DFT results

LiNa3P2O7 [C2221] by r²SCAN => strongest Raman line 1013 cm-1, strongest Raman line percent of area 40, strongest Raman line efficiency 38 ×10⁻⁹ per cm per sr, total Raman efficiency 93 ×10⁻⁹ per cm per sr, mean electronic permittivity 2.32
Pt3CoCa2Si4 [P-4m2] by r²SCAN => log moment slope with log volume 2.52, hydrostatic bulk modulus 130 GPa
gallium telluride/bismuth oxybromide van der Waals heterostructure by HSE06 with r²SCAN's spin-orbit shift => calculated lower sheet's gap 3.083 eV, calculated upper sheet's gap 2.105 eV
Mn3N [P6322] by r²SCAN => bulk modulus 92 GPa
cubic cobalt monosilicide (110) contact on cubic indium phosphide (110) by r²SCAN+rVV10 with HSE06 band edges (remark: this method failed a lab check: a barrier's change between two metals on one substrate) => electron barrier 0.21 eV, hole barrier 1.17 eV
Ti2CrAl2CuS8 [Cm], at 600 K by r²SCAN => lattice thermal conductivity within one 100 nm grain (a) 2.3 W/(m K), lattice thermal conductivity within one 100 nm grain (b) 2.4 W/(m K), lattice thermal conductivity within one 100 nm grain (c) 2.4 W/(m K)
C16H20O [P-1] by HSE06 => calculated least direct gap 5.28 eV, calculated band gap with spin-orbit coupling 5.26 eV
Fe2O2(TeO3) [P21/c] by r²SCAN+U => gap slope with pressure 1.6 meV/GPa, calculated gap slope with log volume -0.17 eV, calculated least direct gap slope with log volume -0.05 eV, log moment slope with log volume 0.07, hydrostatic bulk modulus 102 GPa
AgBaAs2 [Cmcm] by r²SCAN+rVV10 => bulk modulus 61 GPa
Fd-3m MgAl2O4(100) on Pm-3m SrTiO3(100), fit 2 by r²SCAN+rVV10 => shortest distance across 1.87 Å
Ba0.5Sr0.5HfO3/Y0.5Bi0.5Sc0.25Lu0.75O3 on Y0.5Bi0.5Sc0.25Lu0.75O3(001) by a dielectric-dependent hybrid with spin–orbit coupling (remark: this method failed a lab check: barrier for electrons) => electron barrier from the first layer into the second -0.317 eV
ZnIrY [P-62m], 193Ir nuclear gamma resonance (NGR) spectrum by r²SCAN => mean isomer shift against Ir metal 1.78 mm/s